First-principles data

* anti-Th3P4-type Pr₄Bi₃: r2SCAN+rVV10 mean on site force constant (Pr) 74 N/m, mean on site force constant (Bi) 89 N/m
* K₂CrH₂F₈ (P2₁/c): r2SCAN+U mean on site force constant (K) 39 N/m, mean on site force constant (Cr) 615 N/m, mean on site force constant (H) 209 N/m, mean on site force constant (F) 166 N/m